Calculated properties

| formula | symmetry | case | functional | remark | result | expt. |
|---|---|---|---|---|---|---|
| PbIn2Cl4 | Pbam | - | r²SCAN+rVV10 | - | n-type DOS effective mass 1.5 m0; conduction band effective density of states N_c at 300 K 4.6e+19 cm^-3; gap to the next-higher conduction band 0.00 eV; effective mass (holes) 0.50 m0; hole density-of-states effective mass 0.50 m0; valence-band effective DOS at 300 K 9e+18 cm^-3 | - |
| Cs2CoO3(010) surface | Cmce | terminated by Cs over O | r²SCAN+U | - | outward displacement of the outermost Cs atoms relative to the slab centre -0.13 Å | - |
| WAlO4 | C2/m | (100) in-plane biaxial strain of +2% | DFT-PBEsol | doubtful | conduction-band effective mass 2.24 m0 | - |
| Zr2VAlN | P4/mmm | - | DFT-r2SCAN | - | partial DOS of Zr 4d states at E_F per eV and Zr atom 1.03; partial DOS of V 3d states at E_F per eV and V atom 1.07; partial DOS of Al 3p states at E_F per eV and Al atom 0.25; partial DOS of N 2p states at E_F per eV and N atom 0.083 | - |
| SiPtO4 | Cmmm | - | DFT-r2SCAN | - | volume 9 Å³ per atom | - |
| PdSe | P42/mmc | - | DFT-PBEsol | - | lattice parameter a 3.654 Å; lattice constant c 6.405 Å; density 7.201 g/cm^3; mean nearest-neighbour distance 2.429 Å; shortest Pd nearest-neighbour distance 2.429 Å; longest Pd–neighbour distance in the first coordination sphere 2.429 Å | PdSe (P42/m): density = 7.8 g/cm³ |
| Pr2Rh3Ge | R-3m | - | DFT-r2SCAN | - | praseodymium 5d occupation number per atom 2.2; Pr 5d-band center vs. E_F (occupied states) -2.73 eV; rhodium 4d occupation number per atom 8.4; Rh 4d-band center vs. E_F (occupied states) -2.51 eV; germanium 4s occupation number per atom 1.3; Ge 4s-band center vs. E_F (occupied states) -9.50 eV | - |
| GaBN2 | P3m1 | (0001) in-plane biaxial strain of -1% | DSH | - | computed E_g 5.2 eV | - |
| P2O5 | Fdd2 | O vacancy, site 16b at 0.08 0.31 0.02 | DD-RSH-CAM | further charges may be stable | transition level ε(+2/0) measured from the VBM 4.29 eV; transition level ε(+2/0) measured down from the CBM 6.47 eV | - |
| Ba12FeSi3S20 | Pm | - | r²SCAN+rVV10 | - | hole effective mass at 11° from the a axis 3.1 m0; hole mass 11° off the ab-plane normal 13 m0 | - |
| La2LuNi2 | Cmmm | - | MACE-MPA-0 (machine-learned potential) | - | minimum optical phonon frequency ω_min at the Γ point (imaginary modes negative) 51.04 cm-1 | - |
| K4ZnGa12P10(211) surface | I-43m | - | DFT-r2SCAN | may be polar | surface formation energy 0.8 J/m2 | - |
| Cu6InSn | Fm-3m | - | PET-OMat-S (machine-learned potential) | - | volume 14 Å³ per atom | - |
| MgSeO3(100) surface | Pnma | 11.8 Å slab | DFT-HSE06 | - | surface formation energy 0.6 J/m2 | - |
| Ba2AuZn4Ga3 | P-4m2 | - | DFT-r2SCAN | - | barium 5p occupation number per atom 6.0; Ba 5p-band center vs. E_F (occupied states) -13.43 eV; gold 5d occupation number per atom 9.8; Au 5d-band center vs. E_F (occupied states) -4.73 eV; zinc 3d occupation number per atom 10; Zn 3d-band center vs. E_F (occupied states) -7.33 eV | - |
| Pd5Ni4 | Immm | - | MEAM (force field) | - | volume 13 Å³ per atom | - |
| BaCd(110) surface | Pm-3m | - | DFT-r2SCAN | - | work function φ 2.5 eV | - |
| RaCd2Sb2 | P-3m1 | - | DFT-HSE06 | - | computed E_g 0.5 eV | - |
| Ba3GeS4 | P4/mmm | - | DFT-r2SCAN | - | volume 30 Å³ per atom | - |
| P4ON6 | Pnnm | electrons | HSE06+SOC | - | thermoelectric power (TEP) at 900 K with doping of 1e+18 per cubic centimetre -689 μV/K; thermoelectric power (TEP) at 900 K with doping of 1e+19 per cubic centimetre -491 μV/K; thermoelectric power (TEP) at 900 K with doping of 1e+20 per cubic centimetre -294 μV/K; thermoelectric power (TEP) at 900 K with doping of 1e+21 per cubic centimetre -118 μV/K | - |
| BaAg2SnSe4 | I-4 | - | DFT-r2SCAN | doubtful: the cell's symmetry or starting geometry may have kept it from a lower structure | electronic DOS in a window of about ±0.4 eV centered on the Fermi energy 0.409 states/eV per atom; total energy with respect to the I-42m-ordered phase 141.8 meV/atom | - |
| LaInS3 | P21/m | calculated at 300 K | r²SCAN+rVV10 | - | lattice thermal conductivity κ_L in the a direction 2.3 W/m·K; κ_L,b 3.3 W/m·K; κ_ph ∥ c 2.0 W/m·K | - |
| C6H6Cl2FeN2S2 | C2/c | - | DFT-HSE06 | - | computed E_g 3.0 eV | - |
| amorphous Te72In20As8 | - | - | r²SCAN+rVV10 | a learned potential made the glass | harmonic lattice specific heat C_V at 100 K 0.172 J g⁻¹ K⁻¹; harmonic lattice specific heat C_V at 150 K 0.189 J g⁻¹ K⁻¹; harmonic lattice specific heat C_V at 200 K 0.196 J g⁻¹ K⁻¹; harmonic lattice specific heat C_V at 250 K 0.200 J g⁻¹ K⁻¹; harmonic lattice specific heat C_V at 300 K 0.202 J g⁻¹ K⁻¹; harmonic lattice specific heat C_V at 400 K 0.204 J g⁻¹ K⁻¹ | - |